Calculated properties

[r2SCAN] CaMg2SbN (P4/mmm), T = 600 K: 50% thermal conductivity accumulation frequency = 93 1/cm, 90% thermal conductivity accumulation frequency = 268 1/cm
[r2SCAN] bismuth ruthenium selenide BiRuSe (P21/c), T = 600 K: 50% thermal conductivity accumulation frequency = 46 1/cm, 90% thermal conductivity accumulation frequency = 99 1/cm
[r2SCAN] Ca10(O2)(PO4)6 (P-3), T = 300 K: 50% thermal conductivity accumulation frequency = 72 1/cm, 90% thermal conductivity accumulation frequency = 200 1/cm
[r2SCAN+rVV10] AlGeTe (R-3m), T = 600 K: 50% thermal conductivity accumulation frequency = 54 1/cm, 90% thermal conductivity accumulation frequency = 97 1/cm
[r2SCAN] NaEr(SO4)2 (P21/m), at 300 K: 50% thermal conductivity accumulation frequency = 52 1/cm, 90% thermal conductivity accumulation frequency = 188 1/cm
[r2SCAN] TlAs2O6 (P-31m), T = 600 K: 50% thermal conductivity accumulation frequency = 134 1/cm, 90% thermal conductivity accumulation frequency = 363 1/cm
[r2SCAN+U] CuCoGaF6 (P-31c), at 300 K: 50% thermal conductivity accumulation frequency = 59 1/cm, 90% thermal conductivity accumulation frequency = 255 1/cm
[r2SCAN+U] spinel LiFeCr4O8, T = 600 K: 50% thermal conductivity accumulation frequency = 86 1/cm, 90% thermal conductivity accumulation frequency = 206 1/cm
[r2SCAN+rVV10] KYS2 (R-3m), at 600 K: 50% thermal conductivity accumulation frequency = 78 1/cm, 90% thermal conductivity accumulation frequency = 153 1/cm
[r2SCAN] calcium tin oxide CaSn2O5 (Cmcm), T = 600 K: 50% thermal conductivity accumulation frequency = 71 1/cm, 90% thermal conductivity accumulation frequency = 388 1/cm
[r2SCAN+U] bismuth chromium titanium oxide BiCrTiO6 (P42nm), T = 600 K: 50% thermal conductivity accumulation frequency = 63 1/cm, 90% thermal conductivity accumulation frequency = 232 1/cm
[r2SCAN] calcium orthogermanate (Pnma), T = 600 K: 50% thermal conductivity accumulation frequency = 67 1/cm, 90% thermal conductivity accumulation frequency = 159 1/cm
[r2SCAN+U] Ca2FeSbO6 (P21/c), at 600 K: 50% thermal conductivity accumulation frequency = 84 1/cm, 90% thermal conductivity accumulation frequency = 227 1/cm
[r2SCAN] BaGeSi3O9 (P-6c2), T = 600 K: 50% thermal conductivity accumulation frequency = 81 1/cm, 90% thermal conductivity accumulation frequency = 342 1/cm
[r2SCAN] strontium silver platinum oxide Sr2AgPtO6 (P21/c), T = 300 K: 50% thermal conductivity accumulation frequency = 52 1/cm, 90% thermal conductivity accumulation frequency = 146 1/cm
[r2SCAN+U] MnCr2TeO8 (Cmmm), T = 600 K: 50% thermal conductivity accumulation frequency = 109 1/cm, 90% thermal conductivity accumulation frequency = 291 1/cm
[r2SCAN+rVV10] Ba2GaGeN (P21/m), T = 600 K: 50% thermal conductivity accumulation frequency = 39 1/cm, 90% thermal conductivity accumulation frequency = 87 1/cm
[r2SCAN+rVV10] Zr2TiS6 (C2/m), at 300 K: 50% thermal conductivity accumulation frequency = 41 1/cm, 90% thermal conductivity accumulation frequency = 128 1/cm
[r2SCAN] Ga2GeO4 (Ama2), T = 600 K: 50% thermal conductivity accumulation frequency = 49 1/cm, 90% thermal conductivity accumulation frequency = 153 1/cm
[r2SCAN] copper iridium fluoride CuIrF6 (P-1), T = 600 K: 50% thermal conductivity accumulation frequency = 59 1/cm, 90% thermal conductivity accumulation frequency = 186 1/cm
[r2SCAN] half-Heusler TiPdSn, T = 300 K: 50% thermal conductivity accumulation frequency = 59 1/cm, 90% thermal conductivity accumulation frequency = 116 1/cm
[r2SCAN] LiScPdGe (F-43m), at 300 K: 50% thermal conductivity accumulation frequency = 66 1/cm, 90% thermal conductivity accumulation frequency = 121 1/cm
[r2SCAN] BaPdWO6 (P312), at 300 K: 50% thermal conductivity accumulation frequency = 52 1/cm, 90% thermal conductivity accumulation frequency = 149 1/cm
[r2SCAN] magnesium gallium rhodium oxide MgGaRhO4 (P4122), T = 600 K: 50% thermal conductivity accumulation frequency = 66 1/cm, 90% thermal conductivity accumulation frequency = 124 1/cm